Computed values

We ran hybrid DFT (HSE06) on electron carriers in monoclinic terbium oxyhydroxide and found that its maximum power factor divided by relaxation time at 300 K is 2.8 ×10¹⁰ W/(m K² s), its maximum power factor divided by relaxation time at 600 K is 8.0 ×10¹⁰ W/(m K² s) and its maximum power factor divided by relaxation time at 900 K is 22 ×10¹⁰ W/(m K² s).

We ran r2SCAN + SOC on electron carriers in pyrite-type GeN2 and found that its maximum power factor divided by relaxation time at 300 K is 24 ×10¹⁰ W/(m K² s), its maximum power factor divided by relaxation time at 600 K is 63 ×10¹⁰ W/(m K² s) and its maximum power factor divided by relaxation time at 900 K is 100 ×10¹⁰ W/(m K² s).

We ran r2SCAN + SOC on valence-band holes in wurtzite-stannite ZnAg2GeS4 (remark: The undoped crystal's own electrons and holes change the coefficient by 10 μV/K or more up to 10¹⁸ per cm³ at 900 K, and the second set's often at heavier doping and lower temperature too. Those values hang on the gap, and on giving electrons and holes the same relaxation time. r2SCAN usually makes a gap too narrow. HSE06 gives these bands a gap of 1.89 eV) and found that its maximum PF/τ at 300 K with a Seebeck coefficient of at least 100 μV/K in magnitude is 8.8 ×10¹⁰ W/(m K² s).

When valence-band holes in stephanite (Ag5SbS4) is calculated with HSE06 + SOC, the maximum power factor divided by relaxation time at 300 K is 12 ×10¹⁰ W/(m K² s), the maximum power factor divided by relaxation time at 600 K is 23 ×10¹⁰ W/(m K² s) and the maximum power factor divided by relaxation time at 900 K is 31 ×10¹⁰ W/(m K² s).

When electron carriers in monoclinic Cu2SiS3 [Cc] is calculated with HSE06 + SOC, the maximum PF/τ at 300 K with a Seebeck coefficient of at least 100 μV/K in magnitude is 12 ×10¹⁰ W/(m K² s).

When electrons in Sr2ZnWO6 [Fm-3m] is calculated with r2SCAN + SOC, the maximum power factor divided by relaxation time at 300 K is 27 ×10¹⁰ W/(m K² s), the maximum power factor divided by relaxation time at 600 K is 41 ×10¹⁰ W/(m K² s) and the maximum power factor divided by relaxation time at 900 K is 41 ×10¹⁰ W/(m K² s).

When valence-band holes in C6H8O4Zn [P-1] is calculated with r2SCAN + SOC (remark: The holes are so heavy that they may hop rather than move in bands, which the calculation assumes), the maximum power factor divided by relaxation time at 300 K is 4.5 ×10¹⁰ W/(m K² s), the maximum power factor divided by relaxation time at 600 K is 5.8 ×10¹⁰ W/(m K² s) and the maximum power factor divided by relaxation time at 900 K is 6.3 ×10¹⁰ W/(m K² s).

We ran r2SCAN + SOC on valence-band holes in zircon terbium vanadate and found that its maximum power factor divided by relaxation time at 300 K is 17 ×10¹⁰ W/(m K² s), its maximum power factor divided by relaxation time at 600 K is 42 ×10¹⁰ W/(m K² s) and its maximum power factor divided by relaxation time at 900 K is 55 ×10¹⁰ W/(m K² s).

We ran HSE06 + SOC on valence-band holes in Ti3Sr2O8 [C2/m] and found that its maximum power factor divided by relaxation time at 300 K is 14 ×10¹⁰ W/(m K² s), its maximum power factor divided by relaxation time at 600 K is 25 ×10¹⁰ W/(m K² s) and its maximum power factor divided by relaxation time at 900 K is 30 ×10¹⁰ W/(m K² s).

We ran HSE06 + SOC on valence-band holes in Sn2ZrSe4 [Pbam] and found that its maximum power factor divided by relaxation time at 300 K is 5.7 ×10¹⁰ W/(m K² s), its maximum power factor divided by relaxation time at 600 K is 16 ×10¹⁰ W/(m K² s) and its maximum power factor divided by relaxation time at 900 K is 27 ×10¹⁰ W/(m K² s).

When valence-band holes in lithium propionate [P21/c] is calculated with r2SCAN + SOC (remark: The holes are so heavy that they may hop rather than move in bands, which the calculation assumes), the maximum power factor divided by relaxation time at 600 K is 4.0 ×10¹⁰ W/(m K² s) and the maximum power factor divided by relaxation time at 900 K is 4.3 ×10¹⁰ W/(m K² s).

We ran r2SCAN + SOC on valence-band holes in ZrCu2SeS2 [C2/m] (remark: The undoped crystal's own electrons and holes change the coefficient by 10 μV/K or more up to 10¹⁸ per cm³ at 600 K and up to 10¹⁹ at 900 K, and the second set's often at heavier doping and lower temperature too. Those values hang on the gap, and on giving electrons and holes the same relaxation time. r2SCAN usually makes a gap too narrow. HSE06 gives these bands a gap of 1.23 eV) and found that its maximum PF/τ at 300 K with a Seebeck coefficient of at least 100 μV/K in magnitude is 4.8 ×10¹⁰ W/(m K² s).

We ran r2SCAN + SOC on valence-band holes in AuLaO [P4/nmm] (remark: The undoped crystal's own electrons and holes change the coefficient by 10 μV/K or more up to 10¹⁹ per cm³ at 600 K and up to 10²⁰ at 900 K, and the second set's often at heavier doping and lower temperature too. Those values, of which some even have their sign reversed, hang on the gap, and on giving electrons and holes the same relaxation time. r2SCAN usually makes a gap too narrow. HSE06 gives these bands a gap of 0.34 eV) and found that its maximum PF/τ at 300 K with a Seebeck coefficient of at least 100 μV/K in magnitude is 7.0 ×10¹⁰ W/(m K² s).

We ran HSE06 + SOC on valence-band holes in potassium diselenide [P-62m] and found that its maximum power factor divided by relaxation time at 300 K is 5.8 ×10¹⁰ W/(m K² s), its maximum power factor divided by relaxation time at 600 K is 18 ×10¹⁰ W/(m K² s) and its maximum power factor divided by relaxation time at 900 K is 31 ×10¹⁰ W/(m K² s).

We ran r2SCAN + SOC on electron carriers in ZrSrSi2O7 [P21/c] (remark: The electrons are so heavy that they may hop rather than move in bands, which the calculation assumes) and found that its maximum power factor divided by relaxation time at 300 K is 4.3 ×10¹⁰ W/(m K² s).

We ran r2SCAN + SOC on valence-band holes in Sn2ZrBa3O9 [P-3m1] and found that its maximum power factor divided by relaxation time at 300 K is 33 ×10¹⁰ W/(m K² s), its maximum power factor divided by relaxation time at 600 K is 54 ×10¹⁰ W/(m K² s) and its maximum power factor divided by relaxation time at 900 K is 62 ×10¹⁰ W/(m K² s).